First-principles data

Crystal, Space group, System, Method, Remark, Result
Cu2CdSiTe2S2, C2, -, r2SCAN+SOC, "The undoped crystal's own electrons and holes change the coefficient by 10 μV/K or more up to 10¹⁸ per cm³ at 900 K, and the second set's often at heavier doping and lower temperature too. Those values hang on the gap, and on giving electrons and holes the same relaxation time. r2SCAN usually makes a gap too narrow. HSE06 gives these bands a gap of 1.55 eV", intrinsic thermopower at 600 K -472 uV/K; intrinsic thermopower at 900 K -351 uV/K
ZnSc₂Sb₄, #115, -0.8% isotropic strain within the (001) plane, vdW-DF2, -, average in-plane stress (tensile positive) -0.730 GPa